Simulation summary

cesium fluorosilicate [No. 225], Ga replacing Si, site fraction 1/4 by r²SCAN -> unit-cell parameter a 8.895 Å, average distance from the dopant site to its 6 nearest neighbors 1.896 Å, atomic volume change ΔΩ/Ω$_{0}$ 1.046 %
Ce$_{2}$N$_{6}$NpZr [No. 14] by r²SCAN -> electron occupation of the 5f subshell per neptunium atom 3.8, centre of gravity of the occupied Np 5f states with respect to the top of the valence band -1.22 eV, electron occupation of the 4d subshell per zirconium atom 2.1, centre of gravity of the occupied Zr 4d states with respect to the top of the valence band -2.96 eV, electron occupation of the 2p subshell per nitrogen atom 3.8, centre of gravity of the occupied N 2p states with respect to the top of the valence band -2.16 eV
MgNiO$_{4}$Si olivine by r2SCAN+U -> ρ 4.04 g/cm3, energy relative to the most stable decomposition products -13 meV per atom
As$_{3}$Co$_{5}$Sr [No. 63] by r²SCAN -> average QTAIM charge of Sr 1.40 e, average QTAIM charge of Co 0.12 e, average QTAIM charge of As -0.67 e